Li2Pd3Au7 in #69 by r2SCAN+rVV10 => net magnetic moment 0.00 μB per formula unit